{"compound": "Mo₂GaC (101̄2) on LaOCl (001)", "method": "r2SCAN+rVV10", "shortest interatomic distance across the interface [Å]": 2.60, "interfacial dipole shift [eV]": 0.396}
{"compound": "TiRu (110) on SnO₂ (110)", "method": "r2SCAN+rVV10", "shortest interatomic distance across the interface [Å]": 2.07, "interfacial dipole shift [eV]": -1.31}
{"compound": "Fm-3m TbAs(100) on Fm-3m Na2O(110)", "method": "r2SCAN+rVV10", "shortest interatomic distance across the interface [Å]": 2.14, "interfacial dipole shift [eV]": 2.51}
{"compound": "C2/m TaAs2(10-1) on I41/a BaAu2O4(112)", "method": "r2SCAN+rVV10", "shortest interatomic distance across the interface [Å]": 1.79, "interfacial dipole shift [eV]": -0.49}
{"compound": "trigonal GeO₂ (101̄0) on SiSe₂ (100)", "method": "r2SCAN+rVV10", "shortest interatomic distance across the interface [Å]": 2.50}
{"compound": "Ru (0001) on Te₄O₉ (0001)", "method": "r2SCAN+rVV10", "shortest interatomic distance across the interface [Å]": 2.06, "interfacial dipole shift [eV]": 0.383}
{"compound": "P63/mmc Ru(0001) on Fm-3m Mg2Ge(111)", "method": "r2SCAN+rVV10", "shortest interatomic distance across the interface [Å]": 2.68, "interfacial dipole shift [eV]": 2.49}
{"compound": "Pm-3m ScAl3(100) on P42/mnm MgH2(100)", "method": "r2SCAN+rVV10", "shortest interatomic distance across the interface [Å]": 1.83, "interfacial dipole shift [eV]": -0.12}